Calculated properties

- K₃CdMn₂F₉ (potassium cadmium manganese fluoride) [#164]: r2SCAN+U magnetization M 0.00 μ_B/atom
- TlGaF₆ (thallium gallium fluoride) [#148], +3% biaxial strain in the (0001) plane, other dimensions held: TASK (remark: doubtful) directionally averaged hole effective mass (harmonic mean) 2.303 m_e
- intermetallic Sr₄InBi [#59]: r²SCAN number of 5s electrons per indium atom in filled states 1.6, occupied In 5s band centre relative to E_F -5.00 eV, number of 5p electrons per indium atom in filled states 3.8, occupied In 5p band centre relative to E_F -0.83 eV, number of 6s electrons per bismuth atom in filled states 1.9, occupied Bi 6s band centre relative to E_F -10.97 eV
- CaBi₂Sb (calcium bismuth antimonide) [#123]: r2SCAN+rVV10 number of 5p electrons per antimony atom in filled states 3.6, occupied Sb 5p band centre relative to E_F -2.65 eV
- hexagonal CoGeMn: HSE06 volume 13.3 Å^3/atom
- Co₂Mn₃O₂₄P₆Sn [#1]: HSE06 magnitude of the largest Mn magnetic moment within atomic spheres 3.29 μB, magnitude of the largest Co magnetic moment within atomic spheres 2.67 μB
- Bi2FeAlO6 [R-3], neutral Al-on-Fe antisite, 40-atom cell, from the pure elements: r2SCAN+rVV10 (remark: not the ground state) formation energy E_f -4.25 eV
- amorphous Ti63Nb30Ta7 oxide: r2SCAN+rVV10 (remark: a learned potential made the glass) harmonic specific heat at 500 K 0.657 J/(g K), harmonic specific heat at 600 K 0.682 J/(g K)